First-principles data

Formula; Symmetry; Method; Remark; Formation energy per atom [eV per atom]
RbBi5Te8; C2/m; r2SCAN+rVV10; -; -0.37
tetragonal CaSb₂O₆; P4/mmm, #123; SCAN; doubtful: it includes the strain energy of another functional's geometry; -1.97
orthorhombic Pt₂Ir₂Pb₄C₃N; Fmmm, #69; SG4; -; 0.75
rhombohedral platinum germanide Pt₂Ge₃; R3̄c, #167; r2SCAN; -; -0.31